* β-gallium(III) selenide (Cc), Ga vacancy defect, Wyckoff site 4a, (x, y, z) = (0, 0.09, 0), atomic chemical potentials minimizing the defect formation energy: r2SCAN with HSE06 band edges formation energy with the Fermi level at midgap 0.92 eV
* Ca2Ge (Pnma), Li on Ca's site, site 4c at 0.15 0.25 0.58, in the growth that favours it most: r2SCAN with HSE06 band edges formation energy with the Fermi level at midgap 0.09 eV
* Ba₃MoO₆ (C2/m), O vacancy defect, Wyckoff position 4i (0.3, 0, 0.2), at the chemical potential limit that most favours the defect: r2SCAN with HSE06 band edges (remark: further charges may be stable; The perfect crystal gains by a distortion that a defect or a carrier set off in another calculation, so it is probably unstable at 0 K, and these numbers are for the undistorted form) formation energy with the Fermi level at midgap -2.01 eV
* spinel ZnSc₂O₄, Sc-on-Zn antisite defect, under the most favorable growth conditions for the defect: r2SCAN with HSE06 band edges (remark: further charges may be stable) formation energy with the Fermi level at midgap -0.50 eV
* SrMgSbF (P4/nmm), substitutional Li on the Mg site, under the most favorable growth conditions for the defect: r2SCAN with HSE06 band edges formation energy with the Fermi level at midgap -0.06 eV
* GaAl2Sb3 (Cc), Sb vacancy, site 4a at 0.12 0.08 0.37, in the growth that favours it most: r2SCAN+rVV10 with HSE06 band edges (remark: further charges may be stable) formation energy with the Fermi level at midgap 2.61 eV
* BaSrAg2Te2F2 (P4mm), Sr vacancy, in the growth that favours it most: r2SCAN with HSE06 band edges (remark: further charges may be stable) formation energy with the Fermi level at midgap -0.14 eV
* HgRh2Se4 (Fd-3m), F on Se's site, in the growth that favours it most: r2SCAN with HSE06 band edges formation energy with the Fermi level at midgap 0.90 eV
* pentalithium aluminate (Li₅AlO₄) (Pbca), substitutional Mg on the Al site, under the most favorable growth conditions for the defect: r2SCAN with HSE06 band edges (remark: further charges may be stable) formation energy with the Fermi level at midgap 0.27 eV
* Ge3N4 (P31c), N on Ge's site, site 6c at 0.08 0.51 0, in equilibrium with the phases into which the crystal would decompose: r2SCAN with HSE06 band edges (remark: further charges may be stable) formation energy with the Fermi level at midgap 7.41 eV
* In₂AlSb₃ (I4̄m2), interstitial H atom, under the most favorable growth conditions for the defect: r2SCAN+rVV10 with HSE06 band edges formation energy with the Fermi level at midgap 1.68 eV
* Ru₂HfSi (Fm3̄m), substitutional Sb on the Si site, under the most favorable growth conditions for the defect: r2SCAN with HSE06 band edges formation energy with the Fermi level at midgap 0.78 eV